- LaAg4Sn2 (space group P42/mnm, No. 136): r²SCAN nearest neighbours (Ag–Sn) 2.80 Å, nearest neighbours (La–Sn) 3.36 Å
- SrCrF4 (space group I4/mcm, No. 140), for T = 600 K: r2SCAN+U frequency below which heat is carried in 100 nm grains (50%) 58 cm-1, frequency below which heat is carried in 100 nm grains (90%) 205 cm-1
- AlCr2VO6 (space group R3, No. 146): r2SCAN+U electron density of states mass 15 m_e, effective density of conduction states at 300 K 1.5e+21 per cm³, distance to the next conduction band of its spin 0.80 eV, distance to the conduction bottom of the other spin 0.73 eV, hole mass 7.1 m_e, hole density of states mass 12 m_e
- Sr4Zn3Ga (space group Pmm2, No. 25): DFT-LDA (remark: doubtful: it relaxed to a cell whose proportions differ from the given one's by over 8%) energy of formation -0.20 eV/atom
- CrZnAl2 (space group I-4m2): r²SCAN electrons per atom (filled shells, Cr 3d) 5.3, band centre from the Fermi level (filled shells, Cr 3d) -1.74 eV, electrons per atom (filled shells, Zn 3d) 9.9, band centre from the Fermi level (filled shells, Zn 3d) -7.62 eV, electrons per atom (filled shells, Al 3p) 2.6, band centre from the Fermi level (filled shells, Al 3p) -3.80 eV
- InP4N7 (space group Pmn21, No. 31), (100) facet, InN-terminated, with P beneath, from the bulk band edges: r²SCAN surface ionization energy 4.80 eV
- MgZnO2 (space group P4/nmm, No. 129), (100) facet, d_slab = 7.5 Å: GGA-PBEsol surface electron affinity 3.91 eV
- Nb3Ni (space group Pm-3n, No. 223), (100) facet, NSP calculation: r²SCAN surface energy 2.57 J/m2
- CsCrSnF6 (space group Cm, No. 8): r2SCAN+U electron density of states mass 5.1 m_e, effective density of conduction states at 300 K 2.9e+20 per cm³, distance to the next conduction band of its spin 0.16 eV, distance to the conduction bottom of the other spin 0.69 eV, hole mass 4.7 m_e, hole density of states mass 6.2 m_e
- Sc(AsF6)F2 (space group P21/c): r2SCAN+rVV10 volume 14.7 Å³/atom
- tetragonal manganese aluminum (001)/cubic cobalt aluminate (100) interface: r2SCAN+rVV10 (remark: this method failed a lab check: work of separation) work of separation 2.77 J/m²
- MnGa (space group P213), at 10 GPa: MACE-MPA-0 (machine-learned potential) lowest optical phonon at the zone centre (negative if imaginary) 76.32 cm⁻¹
- TiCuGeSi (space group P4/nmm, No. 129): r²SCAN elastic constant (C11) 236 GPa, elastic constant (C12) 111 GPa, elastic constant (C13) 85.2 GPa, elastic constant (C33) 193 GPa, elastic constant (C44) 104 GPa, elastic constant (C66) 113 GPa
- Sn3Ge (space group P-4m2, No. 115), isolated Zr solute atom: r²SCAN (remark: it replaces Sn) heat of solution at saturation 2.93 eV, change of volume 1.0 Å³ per solute atom
- Na2CeSc2Se6 (space group C2/m, No. 12): r2SCAN+rVV10 hole mass (along a) 0.66 m_e, hole mass (along b) 1.0 m_e, hole mass (normal to the ab plane) 6.9 m_e
- Hf2MoIr (space group P4/mmm, No. 123): r²SCAN shear modulus 83.9 GPa, Young's modulus 221 GPa, Poisson ratio 0.31, density 15.3 g/cm³, hydrostatic bulk modulus 198 GPa, universal anisotropy index 0.19
- RhPt9Sn2 (space group P4/mmm): r²SCAN shear modulus 60.0 GPa, Young's modulus 166 GPa, Poisson ratio 0.38, density 18.2 g/cm³, hydrostatic bulk modulus 229 GPa, universal anisotropy index 0.26
- Ca2LaPtO6 (space group P21/c, No. 14): r²SCAN field gradient Vzz (Ca) -2.94 ×10²¹ V/m², field gradient's asymmetry (Ca) 0.91, quadrupole coupling size (Ca) 2.90 MHz, highest NQR line (Ca) 0.566 MHz, field gradient Vzz (La) 9.81 ×10²¹ V/m², field gradient's asymmetry (La) 0.93
- K2(PF6)F2 (space group C2/m, No. 12): HSE sizes of the largest moments within atomic spheres (F) 0.48 μB
- InPSe2S2 (space group P1): r2SCAN+rVV10 elastic constant (C45) -0.1 GPa, elastic constant (C46) -1.3 GPa, elastic constant (C56) 2.0 GPa
- BiSbTe3 (space group R3m, No. 160): r2SCAN+rVV10 shear modulus 19 GPa, Young's modulus 47 GPa
- NiFeO(PO4) (space group Pnma, No. 62): r2SCAN+U rms displacement along one axis at 298 K (Ni) 0.069 Å, rms displacement along one axis at 298 K (Fe) 0.070 Å, rms displacement along one axis at 298 K (P) 0.064 Å, rms displacement along one axis at 298 K (O) 0.086 Å
- KDyS2 (space group R-3m, No. 166), zirconium incorporated on the dysprosium sublattice (Zr_Dy): DD-RSH-CAM (remark: further charges may be stable; 4f levels left out) transition level above valence band (+1/0) 3.15 eV, transition level below conduction band (+1/0) 0.81 eV, transition level above valence band (0/-1) 3.86 eV, transition level below conduction band (0/-1) 0.11 eV
- YFe2CoC (space group P4/mmm, No. 123): PBEsol+DMFT computed band gap 0.00 eV
- Ca2TiO4 (space group Fddd, No. 70), for T = 300 K: r²SCAN cubic forces at classical thermal displacements percent of harmonic 16, four phonon percent of heat carrying phonons scattering 6, tunnelling percent of conductivity 11
- hafnium titanate (space group P1, No. 1), for T = 300 K: r²SCAN frequency below which heat is carried (50%) 52 cm-1, frequency below which heat is carried (90%) 200 cm-1
- Pd6Cu2Zn (space group C2/m, No. 12): r²SCAN volume 14.0 Å³/atom
- sodium dihydrogen phosphide (space group C2/c, No. 15): HSE computed least direct gap 3.22 eV, computed band gap with spin-orbit coupling 3.09 eV
- CsSrGaF6 (space group P312, No. 149): r²SCAN field gradient Vzz (Cs) -5.59 ×10²¹ V/m², field gradient's asymmetry (Cs) 0.00, quadrupole coupling size (Cs) 0.463 MHz, highest NQR line (Cs) 0.099 MHz, field gradient Vzz (Sr) 9.37 ×10²¹ V/m², field gradient's asymmetry (Sr) 0.00
- TaPtCoZn (space group F-43m, No. 216): r²SCAN (remark: not the ground state) lowest optical phonon at the zone centre (negative if imaginary) 151.5 cm⁻¹
- Fe4Ni3Si (space group Immm): r²SCAN computed band gap 0.00 eV
- MnTiTeO6 (space group P-31c, No. 163): r2SCAN+U rms displacement at 298 K (O, c) 0.081 Å, rms displacement at 298 K (O, perpendicular to c) 0.078 Å